DFT results

r²SCAN+SOC predicts that a neutral vanadium-on-Nb antisite in NbVMo₂ (No. 225) (calculated in a cell of 32 atoms) has a mean density of states in a window of roughly ±0.4 eV centred on EF of 0.750 states/eV per atom.
hybrid DFT (HSE06) predicts that NiPdAu₂Sb₈ (No. 139) has a mean density of states in a window of roughly ±0.4 eV centred on EF of 0.366 states/eV per atom.
hybrid DFT (HSE06) predicts that NbV₃O₈ (No. 6) has a mean density of states in a window of roughly ±0.4 eV centred on EF of 0.039 states/eV per atom, a spin polarization near the Fermi level of 98.90 % and a maximum local spin moment of 1.405 μ_B.
PBEsol+SOC gives FeNi7B4 (Cmm2) a mean density of states in a window of roughly ±0.4 eV centred on EF of 0.707 states/eV per atom, a maximum local spin moment of 1.646 μ_B and a magnitude of the largest atomic orbital magnetic moment of 0.023 μ_B.
OFR2 predicts that MnCoCuAl (No. 216) has a mean density of states in a window of roughly ±0.4 eV centred on EF of 0.613 states/eV per atom, a spin polarization near the Fermi level of -26.80 % and a maximum local spin moment of 3.236 μ_B.
WC predicts that a Ta-for-Zr substitution in ScZrBi (No. 139) (1 out of 10) has a mean density of states in a window of roughly ±0.4 eV centred on EF of 0.963 states/eV per atom.
mBEEF predicts that a Ga-for-Al substitution (3-fold site) in LaRhAl₅ (No. 123) (1 out of 20) has a mean density of states in a window of roughly ±0.4 eV centred on EF of 0.289 states/eV per atom.
DFT (r2SCAN) predicts that Ag₇Ni₂Sn₂Sb (No. 164) (P = 12 GPa) has a mean density of states in a window of roughly ±0.4 eV centred on EF of 0.315 states/eV per atom.